Simulation summary

LaAuRuO$_{4}$ (space group Pmc2$_{1}$)
functional: r2SCAN+U
volume: 14.7 Å³/atom

Ru$_{2}$HfSi (space group Fm-3m)
functional: DFT-r2SCAN
volume: 14.5 Å³/atom

Rb$_{2}$KMnF$_{6}$ (space group I4/m)
functional: r2SCAN+U
volume: 17.3 Å³/atom

CaBr2·2H2O (space group C2/m)
functional: r2SCAN+rVV10
volume: 16.4 Å³/atom

oxygen difluoride (OF$_{2}$) (space group I4$_{1}$/amd)
functional: r2SCAN+D3(BJ)
remark: doubtful: two programs disagree under rVV10
volume: 16.5 Å³/atom

EuPtSn (space group Pnma)
functional: DFT-r2SCAN
volume: 23.3 Å³/atom

CeFe4Al8 (space group I4/mmm)
functional: DFT-r2SCAN
volume: 14.8 Å³/atom

Ag7Al3 (space group Pm)
functional: DFT-r2SCAN
volume: 16.6 Å³/atom

zirconium trisulfide (ZrS$_{3}$) (space group P2$_{1}$/m), -0.75% uniaxial strain along [001]
functional: HSE06+D3
volume: 21.0 Å³/atom

Pd$_{3}$Be (space group Cmcm)
functional: DFT-r2SCAN
volume: 13.1 Å³/atom

HfTi$_{3}$CN$_{2}$ (space group P1), -1.6% uniaxial strain along [100]
functional: DFT-r2SCAN
volume: 11.6 Å³/atom

Sc6Au2ON (space group Fm-3m)
functional: DFT-r2SCAN
volume: 16.7 Å³/atom